First-principles data

* CaRu6As4 [P-6m2, #187]: r2SCAN plasma frequency 3.07 eV, rms Fermi velocity 3.53 ×10⁵ m/s, resistivity times mean free path 19.3 ×10⁻¹⁶ Ω m², lowest plasma frequency 2.61 eV, highest plasma frequency 3.83 eV, resistivity times mean free path along best axis 12.2 ×10⁻¹⁶ Ω m²